First-principles data

We ran r2SCAN on Ba3Sb2P4 in P2_1 and found that its theoretical density is 4.69 g cm⁻³, its formation energy with respect to competing phases is 54 meV/atom and its E_coh per atom is 3.67 eV per atom.

We ran HSE06+SOC on K2Se2 in P-62m and found that its intrinsic Seebeck coefficient at 900 K with DOS scattering is -809 μV K⁻¹.

We ran r²SCAN, initial state alone on Li2Ti3NbN6 in C2/m (element: Ti) and found that its average Ti 2p3/2 binding energy in the initial-state approximation is 454.83 eV and its range of initial-state Ti 2p3/2 binding energies across sites is 0.03 eV.

When Sr3GaAlSn2 in Imm2 is calculated with r2SCAN, the DOS(EF) (with SOC) is 0.28 per eV per atom.

When Fe3TiV2(PO4)6 in P1 is calculated with r²SCAN+U, the hole effective density of states (Nv) at 300 K is 9.1e+20 cm⁻³, the valence-band separation Ev1 − Ev2 within the VBM spin channel is 0.05 eV and the energy separation between the spin-up and spin-down valence-band maxima is 2.08 eV.

We ran SevenNet-l3i5 (machine-learned potential) on TaMoGe2Si2 in Amm2 and found that its lowest zone-centre optic mode frequency (negative when imaginary) is 73.76 cm⁻¹.

We ran r²SCAN with HSE06 band edges on Mg substituting for Cu in AgCuCdSiSe4 in I-4 (in the growth that favours it most) and found that its formation energy at the VBM for charge state +1 is -0.22 eV and its formation energy at the VBM for charge state 0 is 1.14 eV.

We ran r²SCAN+rVV10 on Ba2GeAs2 in P2_1/c and found that its Vzz at the Ge nucleus is 9.36 ×10²¹ V/m², its Ge quadrupolar asymmetry parameter ηQ is 0.57, its magnitude of CQ(Ge) is 44.4 MHz and its highest pure quadrupole resonance frequency of germanium is 7.20 MHz.

We ran r2SCAN on CaZrTeO6 in P-31c and found that its wavenumber of the most intense infrared band is 439 cm⁻¹, its IR intensity of the most intense mode is 2290 km/mol, its IR intensity summed over all modes is 7179 km/mol and its frequency of the highest polar LO mode is 731 cm⁻¹.

We ran r2SCAN on Zn4Ta2O9 in P-3c1 and found that its in-plane (ab) electron effective mass is 0.49 m₀ and its electron m* (∥ c) is 0.84 m₀.

We ran HSE06+SOC on GaAs/In0.625Al0.25Ga0.125As0.3125P0.6875 on GaAs(001) and found that its conduction band offset (In0.625Al0.25Ga0.125As0.3125P0.6875 relative to GaAs) is 0.0925 eV, its valence band offset (GaAs relative to In0.625Al0.25Ga0.125As0.3125P0.6875) is 0.318 eV, its calculated band gap of GaAs is 1.30 eV and its calculated band gap of In0.625Al0.25Ga0.125As0.3125P0.6875 is 1.72 eV.

We ran r2SCAN on a (111)-oriented L21 Pd2HfAl surface (Pd-terminated, with Hf beneath) and found that its work function Φ is 4.19 eV.

We ran G0W0+BSE on TlInSeCl6 in I-4 (-2.4% uniaxial strain along [001]) and found that its Eb^exc of the direct-exciton ground state is 0.465 eV and its n(589 nm) with excitonic effects is 2.288.

We ran r²SCAN with HSE06 band edges on Cs on the Cd site in CsCdP3O9 in Pnma (in the growth that favours it most) (remark: further charges may be stable) and found that its formation energy at the VBM for charge state 0 is 2.74 eV and its formation energy at the VBM for charge state -1 is 4.59 eV.

We ran r2SCAN on MnRh5Pt6 in Immm and found that its DOS(EF) (with SOC) is 1.22 per eV per atom and its binding energy per atom relative to free atoms (SOC included) is 5.19 eV per atom.

We ran HSE06 on BaAu2SiTe3Se in P1 (+0.8% uniaxial strain along [100]) and found that its lowest zone-centre optic mode frequency (negative when imaginary) is 22.26 cm⁻¹.

We ran LDA on EuMnAlIn2 in P4/mmm and found that its density of electronic states g(E) within roughly 0.2 eV on either side of the Fermi level is 0.581 states/eV per atom, its spin polarization near the Fermi level is 40.76 % and its largest local spin magnetic moment μ_spin is 6.760 μB.

We ran r²SCAN+rVV10 on TlPuSe2 in R-3m and found that its valence-band separation Ev1 − Ev2 within the VBM spin channel is 0.52 eV.

We ran r2SCAN on a (210)-oriented Tb2O(SeO3)2 surface in P4_2/ncm and found that its surface energy γ is 0.79 J/m^2.

When Au2CdSiSe4 in I-42m is calculated with PBEsol, the lowest zone-centre optic mode frequency (negative when imaginary) is -25.60 cm⁻¹.

When AgAl(SO4)2 in C2/m is calculated with r2SCAN, the stiffness coefficient c44 is 22.4 GPa, the stiffness coefficient c55 is 17.6 GPa, the stiffness coefficient c66 is 42.1 GPa, the stiffness coefficient c15 is 17.9 GPa, the stiffness coefficient c25 is 15.1 GPa and the stiffness coefficient c35 is 20.8 GPa.

When Cs3AgF6 in I4/mmm is calculated with r2SCAN, the E_form is -2.30 eV per atom.

When the Ti–N complex (Ti_{Hf}–N_{O}) in monoclinic HfO2 is calculated with PBE0, the association energy for (N_{O}-Ti_{Hf})[2+] formed from N_{O}[2+] + Ti_{Hf}[0] (positive = bound) is 0.74 eV, the association energy for (N_{O}-Ti_{Hf})[-] formed from N_{O}[-] + Ti_{Hf}[0] (positive = bound) is 0.17 eV, the association energy for (N_{O}-Ti_{Hf})[2-] formed from N_{O}[-] + Ti_{Hf}[-] (positive = bound) is -0.35 eV and the association energy for (N_{O}-Ti_{Hf})[3-] formed from N_{O}[-] + Ti_{Hf}[2-] (positive = bound) is -0.64 eV.

When LaNbSn in P4/nmm is calculated with r2SCAN, the density of states at the Fermi energy is 0.44 per eV per atom.